First-principles data

compound & space group & case & method & remark & result \\
\hline
MoCu2Al & F-43m & - & PBEsol & - & elastic constant C11 177.5 GPa; elastic constant C12 153.2 GPa; elastic constant C44 75.91 GPa; Poisson's ratio (Hill average) 0.392 \\
HfSiC2 & R3m & -1% uniaxial strain along [0001] & PBEsol & - & elastic constant C11 289.5 GPa; elastic constant C12 100.5 GPa; elastic constant C13 107.3 GPa; elastic constant C33 377.8 GPa; elastic constant C44 -11.77 GPa \\
SnO & F$\bar{4}$3m, No. 216 & - & LDA & doubtful: the cell is unstable against strain in DFT & elastic constant C11 68.92 GPa; elastic constant C12 71.63 GPa; elastic constant C44 -42.28 GPa \\
TaNbN2 & P4/mmm & - & MACE-MPA-0 (machine-learned potential) & - & elastic constant C11 400.7 GPa; elastic constant C12 403.4 GPa; elastic constant C13 206.5 GPa; elastic constant C33 583.6 GPa; elastic constant C44 -10.75 GPa \\